Q: What does r2SCAN give for TaAuS2 (P63/mmc)?
A: The bulk modulus K is 122 GPa.

Task: estimate the PET-OMAD-S (machine-learned potential) result for Zn4CdMg3Se8 (P3m1).
Answer: bulk modulus K 53 GPa

Q: What does r2SCAN give for NaBS2 (R-3c)?
A: The bulk modulus K is 22 GPa.

Q: What does r²SCAN+U give for InFeO3 (P63/mmc)?
A: The bulk modulus K is 187 GPa.

Q: What does r2SCAN give for K2S2O7 (C2/c)?
A: The bulk modulus K is 27 GPa.

Q: What does SG4 give for SnHg2SiAs4 (I-4)?
A: The bulk modulus K is 61 GPa.

Q: What does r2SCAN give for Pd6Ge2As (P-62m)?
A: The bulk modulus K is 162 GPa.

Q: What does r2SCAN give for Ga2SrBa2Si2 (Immm)?
A: The bulk modulus K is 38 GPa.

Q: What does r2SCAN give for MoPd5Zn4 (P4/mmm)?
A: The bulk modulus K is 176 GPa.

Q: What does r²SCAN+rVV10 give for VAgTe4 (C2/m)?
A: The bulk modulus K is 35 GPa.

Task: estimate the PET-OMAD-S (machine-learned potential) result for Ir2MoTiY (I-4m2).
Answer: bulk modulus K 173 GPa

Task: estimate the r2SCAN result for Zn6Rh5 (Immm).
Answer: bulk modulus K 164 GPa

Q: What does r2SCAN give for MgTiCu4Zn2 (P4/mmm)?
A: The bulk modulus K is 118 GPa.

Q: What does r2SCAN give for Sn2TeS (P21/m)?
A: The bulk modulus K is 25 GPa.

Task: estimate the r²SCAN+rVV10 result for Ba3Sb2O (Pbam).
Answer: bulk modulus K 36 GPa

Q: What does PBEsol give for Cs2BaSrCl6 (P4/m)?
A: The bulk modulus K is 20 GPa.